Simulation summary

The (100) facet of TaV5C4 (tantalum vanadium carbide) (space group C2/m) was studied in the study of adsorption in HSE06+D4 (starting from r2SCAN's structures), where its ΔE_O* (HSE06+D4) equals -2.63 eV. Within the study of adsorption in HSE06+D4 (starting from r2SCAN's structures), the (110) facet of CdSb2Si (space group I-42d) is found to have a ΔE_O* (HSE06+D4) of -0.31 eV, a ΔE_S* (HSE06+D4) of -0.60 eV and an oxygen adsorption energy minus sulfur adsorption energy using HSE06 with the D4 dispersion correction of 0.29 eV.